Computed values

| compound | symmetry | theory | remark | result |
|---|---|---|---|---|
| CaMgSb | I4/mmm | BEEF-vdW | - | unit cell volume (12 atoms) 328.6 Å³ |
| Ba2PdO4 | Cmmm | SevenNet-l3i5 (machine-learned potential) | - | unit cell volume 283.5 Å³; number of atoms in the cell 14 |
| Ti3ZrC4 | P-6m2 | DFT-PBEsol | - | unit cell volume 84.45 Å³; number of formula units Z 1; volume per atom 10.56 Å³ |
| VCr2O3F3 | Pmn21 | PBE+U | - | unit cell volume (Z = 2) 204.1 Å³; volume per atom 11.34 Å³ |
| Hg4TeSe2S | I-42m | r2SCAN+rVV10 | - | unit cell volume (16 atoms) 470.9 Å³ |
| HfTi2S6 | P21/m | DFT-r2SCAN | - | unit cell volume 384.3 Å³; number of formula units Z 2 |
| PbTiO3 | I4/mcm | MACE-MPA-0 (machine-learned potential) | - | unit cell volume (Z = 4) 251.1 Å³ |
| Hf2Zr2O | P4/mmm | DFT-r2SCAN | - | unit cell volume (Z = 1) 92.52 Å³ |
| CdHgS2 | R-3m | SCAN+rVV10 | - | unit cell volume (hexagonal axes, 12 atoms) 245.4 Å³ |
| Ge | - | PET-OMat-S (machine-learned potential) | - | unit cell volume 191.9 Å³; number of atoms in the cell 8 |
| MgIn2GeN4 | I-42m | HSE06+D3 | - | unit cell volume 210.7 Å³; number of formula units Z 2 |
| ScAlSb2S6 | R3m | DFT (LDA) | - | unit cell volume (hexagonal axes, Z = 3) 624.5 Å³ |
| KBaNbO4 | Cmc2_1 | DFT-r2SCAN | - | unit cell volume 441.8 Å³; number of atoms in the cell 28 |
| Hf3Ti2In | Cmmm | DFT-PBEsol | - | unit cell volume (12 atoms) 236.6 Å³; volume per atom 19.72 Å³ |
| ZrRhCuSi2 | I-4m2 | r2SCAN+SOC | - | unit cell volume (10 atoms) 147.2 Å³; volume per atom 14.72 Å³ |
| Ca4SbAs | I4mm | MACE-MPA-0 (machine-learned potential) | - | unit cell volume 359.0 Å³; number of formula units Z 2; volume per atom 29.92 Å³ |
| CaCO3 | Ama2 | DFT-HSE06 | - | unit cell volume (20 atoms) 250.4 Å³ |
| Cu2HgIn2S5 | Cm | DFT-r2SCAN | - | unit cell volume 442.8 Å³; number of atoms in the cell 20 |
| In2Al2N3P | P3m1 | r2SCAN+SOC | - | unit cell volume (Z = 1) 118.6 Å³ |
| Cs2AuGaH6 | Cm | DFT-HSE06 | doubtful: it relaxed to a cell whose proportions differ from the given one's by over 8% | unit cell volume 434.3 Å³; number of atoms in the cell 20; volume per atom 21.72 Å³ |
| BeZn2S2Se | I-4m2 | DFT-r2SCAN | - | unit cell volume 224.9 Å³; number of atoms in the cell 12; volume per atom 18.74 Å³ |
| Sr2UCuAgS5 | Cm | DFT-PBEsol | - | unit cell volume (Z = 2) 433.4 Å³ |
| K4ZnP2 | R-3m | rev-vdW-DF2 | - | unit cell volume (hexagonal axes, 21 atoms) 718.3 Å³ |
| In2ScAg2Pd | I4/mmm | DFT-r2SCAN | - | unit cell volume 463.3 Å³; number of atoms in the cell 24 |
| Li(H2SeO3)(HSeO3) | Pc | DFT-PBE | - | unit cell volume (Z = 2) 286.1 Å³ |
| LaNiSb | I4_1md | DFT-r2SCAN | - | unit cell volume (Z = 4) 286.7 Å³ |
| TlCu2SnBr8 | P-1 | r2SCAN+rVV10 | - | unit cell volume (12 atoms) 366.7 Å³ |
| Ba5AuBi2O | P4/mmm | r2SCAN+rVV10 | - | unit cell volume 338.0 Å³; number of atoms in the cell 9 |
| K2AgAuS2 | Amm2 | TM | - | unit cell volume (Z = 2) 293.3 Å³ |
| VTaGe2Si2 | C2 | SevenNet-0 (machine-learned potential) | - | unit cell volume 178.4 Å³; number of formula units Z 2 |
| Fe13Ga3 | Amm2 | DFT-r2SCAN | - | unit cell volume 386.7 Å³; number of formula units Z 2 |
| FeB-type ZrSi | - | SevenNet-0 (machine-learned potential) | - | unit cell volume (Z = 4) 142.5 Å³ |